{"compound": "BaTi2O5", "space_group": "C2", "method": "r2SCAN meta-GGA", "isochoric heat capacity (50 K) [J/(mol K)]": 24.0, "isochoric heat capacity (100 K) [J/(mol K)]": 64.0, "isochoric heat capacity (200 K) [J/(mol K)]": 123.2, "isochoric heat capacity (298 K) [J/(mol K)]": 153.6, "isochoric heat capacity (600 K) [J/(mol K)]": 184.8, "isochoric heat capacity (1000 K) [J/(mol K)]": 193.6}
{"compound": "Ti2VPt", "space_group": "P4/mmm", "method": "r2SCAN meta-GGA", "energy above hull [meV/atom]": 54, "cohesive energy [eV/atom]": 5.52, "states at Fermi level [per eV per atom]": 0.69, "unenhanced Sommerfeld coefficient [mJ/(mol K²)]": 6.48, "density [g/cm³]": 9.23, "formation energy with spin-orbit coupling [eV/atom]": -0.582}